Simulation summary

Task: estimate the r²SCAN result for InTaF₆ in R3̄m, #166.
Answer: unit-cell volume (hexagonal axes, Z = 3) 406.1 Å³

Q: What does MS2 give for pyrite-type TiO2 in Pa-3?
A: The unit-cell volume (12 atoms) is 115.3 Å³ and the volume per atom is 9.609 Å³.